DFT results

MACE-MPA-0 (machine-learned potential) predicts that Pb$_{2}$ZnSnTe$_{4}$ [R-3m, #166] has a volume of the unit cell (hexagonal axes) of 758.7 Å³ and a number of formula units Z of 3. PBE predicts that VTiC2 [R-3m] has a volume of the unit cell (hexagonal axes, 12 atoms) of 114.4 Å³ and a volume per atom of 9.534 Å³. r2SCAN predicts that Hf$_{2}$ZrRu$_{9}$C$_{3}$ [P-3m1, #164] has a volume of the unit cell of 201.4 Å³ and a number of formula units Z of 1. r2SCAN+rVV10 gives Y$_{2}$CF$_{2}$ [P-3m1, #164] a volume of the unit cell of 72.85 Å³ and a number of formula units Z of 1. PBEsol gives TiZn$_{3}$ [P4/mmm, #123] a volume of the unit cell (Z = 1) of 57.01 Å³. PBEsol gives La$_{4}$Cu$_{4}$As$_{3}$P [Imm2, #44] a volume of the unit cell (24 atoms) of 489.6 Å³ and a volume per atom of 20.40 Å³. r2SCAN predicts that Li$_{4}$SeO$_{5}$ [I4, #79] has a volume of the unit cell of 176.2 Å³, a number of formula units Z of 2 and a volume per atom of 8.810 Å³. LDA predicts that Cd4SnTe5 [Immm] has a volume of the unit cell (20 atoms) of 544.0 Å³.